First-principles data

compound	theory	result
Cd(0001)/rutile-type SnO2(110) interface	r2SCAN+rVV10	spacing 2.30 Å
Ca(111)/rock salt-type ZrC(110) interface	r2SCAN+rVV10	spacing 1.99 Å
W(110)/Ca-ended orthorhombic perovskite-type CaZrO3(010) interface	r2SCAN+rVV10	spacing 2.31 Å
RuAl(110)/rhombohedral trifluoride-type AlF3(01−12) interface	r2SCAN+rVV10	spacing 2.15 Å
Rh(001)/X2 oxyorthosilicate-type Y2SiO5(001) interface	r2SCAN+rVV10	spacing 2.03 Å
NbN(100)/1L-GaS	r2SCAN+rVV10	spacing 2.656 Å; work function of the contact 3.177 eV; change of vacuum level on adding the sheet 0.746 eV
Cr(110)/Si3N4(10−10) (β-silicon nitride type) interface	r2SCAN+rVV10	spacing 1.88 Å
TiN(001)/M′-fergusonite-type YTaO4(010) interface	r2SCAN+rVV10	spacing 2.17 Å
Re(0001)/fluorite-type CdF2(110) interface	r2SCAN+rVV10	spacing 2.18 Å
Pd(001)/fluorite-type PbF2(111) interface	r2SCAN+rVV10	spacing 2.05 Å
Pt3Sn(111)/Ti-ended tetragonal perovskite-type PbTiO3(100) interface	r2SCAN+rVV10	spacing 2.29 Å